Simulation summary

Calculations on Pt₅Ag intermetallic (P4/mmm, tetragonal) with HSE06 yield a conventional cell volume of 92.91 Å³, a number of atoms in the cell of 6 and a volume per atom of 15.48 Å³.
Calculations on Mo₂WSTe₃Se₂ (Cm, monoclinic) with r²SCAN+rVV10 yield a conventional cell volume (18 atoms) of 418.7 Å³ and a volume per atom of 23.26 Å³.
With HSE06, we obtain for Zr2Pd2AlSb (I-42d) a conventional cell volume of 490.3 Å³ and a number of formula units Z of 4.
With PBEsol, we obtain for KVSe2 (R3m) a conventional cell volume (hexagonal axes, Z = 3) of 275.2 Å³.
Calculations on Mg2Cu2PAs (P-6m2) with rSCAN yield a conventional cell volume of 97.59 Å³ and a number of atoms in the cell of 6.
With r²SCAN+rVV10, we obtain for vulcanite copper(II) telluride (Pmmn, orthorhombic) a conventional cell volume of 90.88 Å³ and a number of formula units Z of 2.
Calculations on strontium nitride bromide (Sr₂NBr) (R-3m, rhombohedral) with PBE+D4 yield a conventional cell volume (hexagonal axes) of 293.8 Å³, a number of atoms in the cell of 12 and a volume per atom of 24.49 Å³.
With r2SCAN, we obtain for potassium molybdate(VI) (K₂MoO₄) (I4₁/a, tetragonal) a conventional cell volume (28 atoms) of 576.2 Å³.
Calculations on barium strontium zinc chloride (BaSrZn₂Cl₈) (I-4, tetragonal) with PBEsol yield a conventional cell volume of 620.5 Å³ and a number of atoms in the cell of 24.
With HSE06, we obtain for Si₃GeO₈ (P2₁2₁2, orthorhombic) a conventional cell volume of 366.1 Å³ and a number of formula units Z of 2.
With r2SCAN, we obtain for mercury cadmium tin sulfide (HgCd₂SnS₄) (Cmmm, orthorhombic) a conventional cell volume of 341.4 Å³, a number of formula units Z of 2 and a volume per atom of 21.34 Å³.
Calculations on NaHgMnCl5 (C2/c) with r²SCAN+U+rVV10 yield a conventional cell volume (32 atoms) of 826.6 Å³.
With MACE-MPA-0 (machine-learned potential), we obtain for OsCaO₂S (P4/mmm, tetragonal) (remark: doubtful: it relaxed to a cell whose proportions differ from the given one's by over 8%) a conventional cell volume (5 atoms) of 74.25 Å³ and a volume per atom of 14.85 Å³.
Calculations on zinc cadmium oxide (ZnCd₂O₃) (Cc, monoclinic) with HSE06 yield a conventional cell volume of 352.4 Å³ and a number of formula units Z of 4.
Calculations on yttrium scandium indium nitride (YScIn₂N₄) (P-42m, tetragonal) with optB86b-vdW yield a conventional cell volume of 128.0 Å³, a number of formula units Z of 1 and a volume per atom of 15.99 Å³.
With PBEsol+D3, we obtain for magnesium mercury sulfide (MgHg₅S₆) (C222, orthorhombic) a conventional cell volume of 584.3 Å³ and a number of atoms in the cell of 24.
Calculations on barium magnesium tin germanide (Ba₂Mg₄Sn₃Ge) (P-4m2, tetragonal) with r2SCAN yield a conventional cell volume of 283.0 Å³ and a number of formula units Z of 1.
Calculations on Ac₃CmZr₄O₁₄ (R-3m, rhombohedral) with r2SCAN yield a conventional cell volume (hexagonal axes, 66 atoms) of 978.8 Å³.
Calculations on rhombohedral potassium iodate (R3m, rhombohedral) with HSE06 yield a conventional cell volume (hexagonal axes, 15 atoms) of 276.9 Å³.
Calculations on RuPdGe2 (Pmn21) with PBE yield a conventional cell volume (Z = 2) of 125.0 Å³.
Calculations on TaCo intermetallic (Pmma, orthorhombic) with WC yield a conventional cell volume of 54.77 Å³ and a number of atoms in the cell of 4.
With MACE-MPA-0 (machine-learned potential), we obtain for naquite (iron monosilicide) a conventional cell volume of 85.96 Å³ and a number of formula units Z of 4.
Calculations on W₂CrMn intermetallic (Fm-3m, cubic) with HSE06 (remark: doubtful: a missing or small moment may come from starting with too little spin, or none) yield a conventional cell volume (Z = 4) of 213.4 Å³ and a volume per atom of 13.34 Å³.
Calculations on La2MnFeSi2 (P-4m2) with PET-OMat-S (machine-learned potential) yield a conventional cell volume (6 atoms) of 123.9 Å³ and a volume per atom of 20.64 Å³.
With PBEsol, we obtain for V6AlSiC4 (P-6m2) a conventional cell volume of 125.9 Å³ and a number of atoms in the cell of 12.
Calculations on Mn₃CoNi₄ intermetallic (P4/mmm, tetragonal) with MEAM (force field) yield a conventional cell volume of 92.11 Å³, a number of formula units Z of 1 and a volume per atom of 11.51 Å³.
With r2SCAN, we obtain for zinc-blende ZnS (F-43m, cubic) a conventional cell volume (8 atoms) of 156.6 Å³ and a volume per atom of 19.57 Å³.
With r²SCANh, we obtain for sodium magnesium nitride (NaMg₄N₃) (R-3m, rhombohedral) a conventional cell volume (hexagonal axes) of 310.1 Å³, a number of atoms in the cell of 24 and a volume per atom of 12.92 Å³.
Calculations on SnGeSeTe (R3m, rhombohedral) with PBE yield a conventional cell volume (hexagonal axes) of 343.6 Å³ and a number of atoms in the cell of 12.
With r2SCAN, we obtain for cesium potassium indium fluoride (CsKIn₂F₆) (Pc, monoclinic) a conventional cell volume of 395.4 Å³ and a number of formula units Z of 2.
With r²SCAN+rVV10, we obtain for BaBe(OH)4 (I41/a) a conventional cell volume of 388.4 Å³ and a number of formula units Z of 4.
Calculations on Li2O (Fm-3m) with r2SCAN yield a conventional cell volume of 95.64 Å³ and a number of formula units Z of 4.